When NiSc5 (C2/m) (at 2 gigapascals) is calculated with DFT (r2SCAN), the largest Sc–ligand distance in the first coordination shell is 3.777 Å and the volume change is -3.029 %.